Calculated properties

CsAl2F7 (P2/m)
functional: r2SCAN0
cell volume (10 atoms): 146.9 Å³
volume per atom: 14.69 Å³

cubic MgRuIrGa (#216)
functional: r2SCAN meta-GGA
cell volume V: 224.7 Å³
number of formula units Z: 4

Cd2HfGeO6 (R3)
functional: DFT (PBE)
cell volume V (hexagonal axes, Z = 3): 381.1 Å³

Rb4KNaBi2 (P-6m2)
functional: DFT (PBEsol)
unit cell volume (8 atoms): 361.1 Å³

L12 yttrium trialuminide
functional: PET-OMat-S (machine-learned potential)
unit cell volume: 77.54 Å³
number of formula units Z: 1

Mn3Cr2Se6 (C2/m)
functional: r2SCAN meta-GGA
unit cell volume: 446.6 Å³
number of atoms in the cell: 22
volume per atom: 20.30 Å³

La5GaAl2 (I4/mcm)
functional: r2SCAN meta-GGA
unit cell volume (Z = 4): 963.5 Å³

AgCu2AlTe4 (I-42m)
functional: r2SCAN+rVV10
conventional cell volume (Z = 2): 435.8 Å³

orthorhombic IrGa₂O₆ (#58)
functional: PET-OMat-S (machine-learned potential)
unit-cell volume (18 atoms): 202.2 Å³
volume per atom: 11.23 Å³

rhombohedral TiMoCN (#160)
functional: r2SCAN meta-GGA
cell volume (hexagonal axes): 120.4 Å³
number of atoms in the cell: 12
volume per atom: 10.04 Å³

NaAgCO3 (C2/m)
functional: r2SCAN meta-GGA
unit-cell volume (Z = 4): 295.7 Å³
volume per atom: 12.32 Å³

cubic CuAl (#221)
functional: r2SCAN meta-GGA
cell volume (2 atoms): 25.84 Å³